Calculated properties

Formula & Symmetry & Method & Result \\
\hline
NiCoSnS4 & P21 & r2SCAN+rVV10 & unit cell volume (28 atoms) 495.9 Å³; volume per atom 17.71 Å³ \\
EuCdGeS4 & Ama2, No. 40 & r2SCAN+D4 & cell volume 661.9 Å³; number of formula units Z 4 \\
Y4Co3Al16 & P4/mmm, No. 123 & DFT-r2SCAN & unit cell volume 399.5 Å³; number of atoms in the cell 23 \\
BiAlO3 & R3m, No. 160 & MACE-MPA-0 (machine-learned potential) & conventional cell volume (hexagonal axes) 176.1 Å³; number of formula units Z 3 \\
K2MgZnAu2Se4 & C222 & PET-OMat-S+D3(BJ) (machine-learned potential) & cell volume 517.2 Å³; number of formula units Z 2 \\
Al6NP2As3 & P3m1, No. 156 & SCAN & unit-cell volume (Z = 1) 237.1 Å³ \\
Al2Cu & P4/mmm, No. 123 & RPBE & unit-cell volume (3 atoms) 50.36 Å³ \\
RaCa7W8O32 & C2, No. 5 & r2SCANh & unit cell volume 1300 Å³; number of formula units Z 2 \\
Hg5SSe3Te & Imm2, No. 44 & r2SCAN+rVV10 & unit cell volume 587.8 Å³; number of formula units Z 2; volume per atom 29.39 Å³ \\
YAuPb & F-43m, No. 216 & DFT-PBEsol & unit cell volume (Z = 4) 305.0 Å³ \\
Li6AsBi & P-6m2, No. 187 & WC & unit-cell volume 149.8 Å³; number of formula units Z 1; volume per atom 18.73 Å³ \\
GaTeCl & Pbca, No. 61 & HSE06+D3 & conventional cell volume (24 atoms) 678.5 Å³; volume per atom 28.27 Å³ \\
Al2PbGeI2 & P3m1 & PBE+D3 & volume of the unit cell 175.3 Å³; number of atoms in the cell 6 \\
SnVS4 & R3m, No. 160 & rVV10 & volume of the conventional unit cell (hexagonal axes, 18 atoms) 369.6 Å³; volume per atom 20.53 Å³ \\
Ca2AuGa & Fm-3m & DFT-PBEsol & conventional cell volume (Z = 4) 370.1 Å³ \\
Cd2AsP & P212121 & DFT-r2SCAN & unit cell volume 364.0 Å³; number of formula units Z 4 \\
Si2C & P3m1, No. 156 & MACE-MPA-0 (machine-learned potential) & unit cell volume 153.3 Å³; number of atoms in the cell 12 \\
TaNbAsP & Imm2 & DFT-r2SCAN & volume of the unit cell (8 atoms) 133.1 Å³ \\
PbHg3S4 & P-43m, No. 215 & MACE-MPA-0 (machine-learned potential) & cell volume V (8 atoms) 234.7 Å³ \\
NiAl2 & Fm-3m, No. 225 & MS-PBEl & cell volume V 181.1 Å³; number of formula units Z 4 \\
Ag2Cu5 & I4/mmm & DFT-PBEsol & volume of the conventional unit cell (Z = 2) 180.4 Å³; volume per atom 12.88 Å³ \\
Mo6Cr7 & R-3m, No. 166 & DFT-r2SCAN & cell volume (hexagonal axes) 525.2 Å³; number of formula units Z 3 \\
RhAgPtAl5 & P3m1, No. 156 & DFT-r2SCAN & cell volume V (Z = 1) 125.9 Å³ \\
YPd2Zn3 & P6/mmm, No. 191 & r2SCAN+rVV10 & unit-cell volume (Z = 1) 100.2 Å³ \\
NbTiSiGe & Pmmm & DFT-PBEsol & unit-cell volume (4 atoms) 62.26 Å³; volume per atom 15.56 Å³ \\
Zn3Ge7P6 & I-43m, No. 217 & DFT-HSE06 & cell volume 1334 Å³; number of atoms in the cell 64; volume per atom 20.85 Å³ \\
LiBaAs & P-6m2, No. 187 & PET-OMAD-S (machine-learned potential) & volume of the conventional unit cell (3 atoms) 78.92 Å³; volume per atom 26.31 Å³ \\
FeMoSi2 & P21, No. 4 & DFT-PBEsol & volume of the unit cell 100.7 Å³; number of atoms in the cell 8 \\
SrCuAs & P63/mmc, No. 194 & TM & unit-cell volume (Z = 2) 130.5 Å³ \\
HgPbSe2 & P-4m2, No. 115 & GAM & conventional cell volume 151.6 Å³; number of formula units Z 1 \\
Hf3ZrN4 & P63/mmc & DFT-r2SCAN & unit cell volume 187.7 Å³; number of atoms in the cell 16; volume per atom 11.73 Å³ \\
Ge3SnSi4 & Cm, No. 8 & GFN1-xTB (tight binding) & unit cell volume (16 atoms) 379.8 Å³ \\